{"compound": "tetragonal intermetallic HfPdCuSn₂", "space_group": "#119", "method": "PET-OMat-S (machine-learned potential)", "unit-cell volume (10 atoms) [Å³]": 196.9}
{"compound": "tetragonal intermetallic ZrAgCuAl", "space_group": "#99", "method": "DFT-PBE", "cell volume V [Å³]": 67.41, "number of atoms in the cell": 4}
{"compound": "rhombohedral gallium thallium fluoride GaTlF₆", "space_group": "#148", "method": "DFT (r2SCAN)", "unit-cell volume (hexagonal axes) [Å³]": 318.4, "number of atoms in the cell": 24}
{"compound": "tetragonal intermetallic Hf₅MoIr₄", "space_group": "#123", "method": "DFT (r2SCAN)", "cell volume V (Z = 1) [Å³]": 175.2}
{"compound": "rhombohedral Ga₄BAs₃Sb₂", "space_group": "#160", "method": "r2SCAN+SOC", "cell volume (hexagonal axes, Z = 3) [Å³]": 690.5}
{"compound": "tetragonal magnesium tin selenide MgSnSe", "space_group": "#129", "method": "r2SCAN+rVV10", "volume of the conventional unit cell [Å³]": 1856, "number of formula units Z": 26}
{"compound": "MnRhTe", "space_group": "F-43m", "method": "SOGGA", "unit cell volume [Å³]": 219.8, "number of atoms in the cell": 12}
{"compound": "MnZnOTe", "space_group": "P3m1", "method": "DFT-PBE", "conventional cell volume (Z = 1) [Å³]": 82.72}